Simulation summary

Hf2Pt2S3Se5 (P3m1)
functional: MACE-MPA-0+D3(BJ) (machine-learned potential)
conventional cell volume: 258.1 Å³
number of formula units Z: 1

ErMnNi4 (F-43m)
functional: r2SCAN
unit cell volume: 320.9 Å³
number of formula units Z: 4

HfTa3Nb2Au2 (I4mm)
functional: r2SCAN
unit cell volume (16 atoms): 290.5 Å³
volume per atom: 18.16 Å³

bct C (I4/mmm)
functional: LDA
volume of the unit cell (8 atoms): 46.56 Å³
volume per atom: 5.820 Å³

MoPd2 (Cmcm)
functional: MEAM (force field)
cell volume V (Z = 4): 179.0 Å³

NaTm4CrO8 (Cmmm)
functional: PBE+U
cell volume V: 344.4 Å³
number of formula units Z: 2

Y6NiS5 (C2/m)
functional: r2SCAN
unit cell volume: 515.8 Å³
number of atoms in the cell: 24

Nb2CoAl8 (P4/mmm)
functional: PBEsol
cell volume: 168.0 Å³
number of formula units Z: 1